- SrPt5 (P6/mmm, no. 191): PBEsol cell volume (Z = 1) 109.9 Å³, volume per atom 18.31 Å³
- Sr2PtH6 (Cmce, no. 64): PET-MAD-S 1.6 (machine-learned potential) volume of the conventional unit cell 437.1 Å³, number of atoms in the cell 36
- CaMnF6 (P312, no. 149): revPBE0 unit cell volume 115.1 Å³, number of formula units Z 1
- Mg4ZnO5 (I4/mmm, no. 139): HSE06 conventional cell volume 187.6 Å³, number of formula units Z 2
- Ga4B2As3Sb3 (P3m1, no. 156): PBEsol unit cell volume 268.2 Å³, number of formula units Z 1
- Sc2CoIn (P4/mmm, no. 123): r²SCAN unit-cell volume 76.44 Å³, number of atoms in the cell 4
- W3Se2S3Te (Cm, no. 8): r2SCAN+D3(BJ) cell volume 362.6 Å³, number of atoms in the cell 18
- Ba2MgAl2As4 (C2/m): r2SCAN+D3(BJ)-ATM conventional cell volume (Z = 2) 455.9 Å³, volume per atom 25.33 Å³
- Al13C2 (R-3m, no. 166): PBEsol conventional cell volume (hexagonal axes, Z = 3) 923.7 Å³
- MgPt(CN)2 (Immm): r²SCAN volume of the conventional unit cell (12 atoms) 163.1 Å³
- zinc-blende SnC (F-43m): PBE unit cell volume 131.7 Å³, number of atoms in the cell 8, volume per atom 16.46 Å³
- Sc2NbSbO8 (Cm, no. 8): r²SCAN unit cell volume (Z = 2) 328.6 Å³, volume per atom 13.69 Å³